Computed values

We ran GW (G0W0@r2SCAN) on Mg2SnSiN4 in I-4 (-3% biaxial strain in the (001) plane) and found that its theoretical smallest direct gap is 4.075 eV.
We ran HSE06 on InGaAlP3 in C2221, No. 20 and found that its theoretical smallest direct gap is 2.314 eV.
When C6H5IN2 in P-1 is calculated with DD-RSH-CAM, the theoretical smallest direct gap is 3.479 eV.
We ran PBEsol on AlAu3O6 in C2/m, No. 12 and found that its theoretical smallest direct gap is 1.036 eV.